full matrix elements in PBEsol, on HSE06's bands predicts that α-MgH₂ (carriers: holes) has a μh from full matrix elements of 12 cm² V⁻¹ s⁻¹.